Computed values

CrH<sub>5</sub>K<sub>2</sub> in P4/mmm by WC → magnetic moment per formula unit 0.00 μB
CrRuV<sub>2</sub> in P4/mmm by r2SCAN meta-GGA → total magnetic moment 0.03 μB per formula unit
Cu<sub>2</sub>FePd<sub>6</sub> in Fmmm by r2SCAN meta-GGA → total spin moment per formula unit 4.78 μB
MnN in I-4m2 by r2SCAN meta-GGA → total spin moment per formula unit 0.00 μB
CoPd<sub>3</sub> in P6<sub>3</sub>/mmc by r2SCAN meta-GGA → net moment 3.2 μB/formula unit
B<sub>2</sub>Fe<sub>2</sub>V in Pmma by r2SCAN meta-GGA (remark: the magnetic order is undecided) → net magnetic moment 5.0 μB per formula unit
Ir<sub>3</sub>Mn<sub>4</sub>Ni in P4/mmm by r2SCAN meta-GGA → net magnetic moment 0.00 μB per formula unit
CoO<sub>36</sub>Y<sub>17</sub>Zr<sub>6</sub> in P1 by r2SCAN meta-GGA (remark: the magnetic order is undecided) → total magnetic moment per formula unit 0.00 μB
GaRe<sub>2</sub>Zr<sub>3</sub> in P-3m1 by r2SCAN meta-GGA → net moment per formula unit 0.00 μB
CuHf<sub>2</sub>Mn in P4/mmm by r2SCAN meta-GGA → net moment 1.9 μB/formula unit
CoMgO<sub>12</sub>P<sub>4</sub> in C2/c by r2SCAN+U → total magnetic moment per formula unit 0.00 μB
AgNa<sub>3</sub>S<sub>2</sub> in R-3c by r2SCAN meta-GGA → magnetic moment 0.00 μB per formula unit
BaPdH3 in Pm-3m by BEEF-vdW → magnetic moment 0.00 μB/formula unit
CMnN<sub>2</sub> in P-6m2 by HSEsol → magnetic moment 0.00 μB per formula unit
KSrCl3 in R3c by r2SCAN+rVV10 → magnetic moment 0.00 μB/formula unit
Co<sub>6</sub>O<sub>16</sub>Sr<sub>4</sub>W in Fmm2 by PBE+U → magnetic moment 0.00 μB/formula unit
Co<sub>5</sub>Ir<sub>4</sub> in I4/mmm by r2SCAN meta-GGA → total magnetic moment 10.05 μB per formula unit
HO<sub>2</sub>Sc in Cmc2<sub>1</sub> by r2SCAN meta-GGA → net magnetisation per formula unit 0.00 μ_B
B<sub>2</sub>FeMn<sub>4</sub>Nb<sub>2</sub> in Pmmn by r2SCAN meta-GGA → net moment per formula unit 0.00 μB
K2Te in Fm-3m by r2SCAN0 → net moment per formula unit 0.00 μB
LaN<sub>4</sub>ScSr<sub>3</sub> in P2<sub>1</sub>/c by r2SCAN+rVV10 → magnetic moment per formula unit 0.00 μB
NiRuSc<sub>2</sub> in Fm-3m by revTPSS → net magnetisation per formula unit 0.00 μ_B
Hf<sub>2</sub>N<sub>2</sub>U in R-3m by r2SCAN meta-GGA → magnetic moment 0.00 μB per formula unit
AcF<sub>6</sub>Ga in R-3m by r2SCAN+rVV10 → total spin moment per formula unit 0.00 μB
Cd<sub>4</sub>Hf<sub>6</sub>N<sub>3</sub>Tl<sub>2</sub> in P3m1 by r2SCAN meta-GGA → net magnetisation per formula unit 0.00 μ_B
La<sub>2</sub>Na<sub>3</sub>NpSe<sub>6</sub> in C2/m by r2SCAN+rVV10 → net moment 0.00 μB/formula unit
CdC<sub>4</sub>N<sub>2</sub>H<sub>4</sub>Cl<sub>2</sub> in C2/m by r2SCAN+rVV10 → total magnetic moment 0.00 μB per formula unit
F<sub>4</sub>LiRh in P2<sub>1</sub>/c by HSE06 hybrid DFT → net magnetisation per formula unit 0.00 μ_B
ClNdO<sub>4</sub>Y<sub>2</sub> in P4/mmm by sX-LDA (remark: another spin order may be lower) → total spin moment per formula unit 3.00 μB
AuBrO in P2<sub>1</sub>/c by r2SCAN+rVV10 → net magnetic moment 0.00 μB/formula unit
pyrite FeS<sub>2</sub> in Pa-3 by OFR2 → total magnetic moment per formula unit 0.00 μB
Co6Al2C in P4/mmm by r2SCAN meta-GGA (remark: another spin order may be lower) → total magnetic moment 5.72 μB per formula unit